First-principles data

Q: What does DFT (PBEsol) give for In3GaSbAs3 (R3m)?
A: The lowest zone-center optical phonon frequency (negative if imaginary) is 33.24 cm-1.

Task: estimate the CHGNet 0.3.0 (machine-learned potential) result for Sr2Bi2O7 (Imma) (-0.8% uniaxial strain along [001]).
Answer: lowest zone-center optical phonon frequency (negative if imaginary) -85.30 cm-1

Q: What does hybrid DFT (HSE06) give for TiY3N4 (Pm)?
A: The lowest zone-center optical phonon frequency (negative if imaginary) is 95.97 cm-1.

Task: estimate the DFT (r2SCAN) result for RuCu3Al2 (Cmmm) (on the lattice of NiCu3Al2).
Answer: lowest zone-center optical phonon frequency (negative if imaginary) 154.6 cm-1

Task: estimate the GFN1-xTB (tight binding) result for Ti6N (P-31m).
Answer: lowest zone-center optical phonon frequency (negative if imaginary) 164.5 cm-1

Q: What does PET-OMAD-S (machine-learned potential) give for K2TlCl3 (Immm)?
A: The lowest zone-center optical phonon frequency (negative if imaginary) is 45.45 cm-1.

Q: What does MACE-MPA-0 (machine-learned potential) give for La4Ni2Zn2BC (I4/mmm)?
A: The lowest zone-center optical phonon frequency (negative if imaginary) is -33.99 cm-1.

Task: estimate the DFT (r2SCAN) result for VCrO2 (R-3m) (remark: not the ground state; doubtful: it relaxed to a cell whose proportions differ from the given one's by over 8%).
Answer: lowest zone-center optical phonon frequency (negative if imaginary) 134.6 cm-1

Task: estimate the DFT (PBEsol) result for AuInTe4 (C2/m) (+3% biaxial strain in the (001) plane).
Answer: lowest zone-center optical phonon frequency (negative if imaginary) -45.95 cm-1

Q: What does DFT (PBEsol) give for HfZr3V4N4 (I4mm)?
A: The lowest zone-center optical phonon frequency (negative if imaginary) is 149.7 cm-1.

Q: What does DFT (PBEsol) give for HfTiPdCu (P4mm)?
A: The lowest zone-center optical phonon frequency (negative if imaginary) is 116.8 cm-1, the ρph(300 K) in the ab plane is 17.77 micro-ohm cm, the c-axis ρe-ph at 300 K is 19.41 micro-ohm cm, the λ is 0.293 and the conduction-electron mean free path at 300 K is 7.560 nm.

Task: estimate the MACE-MPA-0 (machine-learned potential) result for Li3SbTe4 (I-42m).
Answer: lowest zone-center optical phonon frequency (negative if imaginary) 35.70 cm-1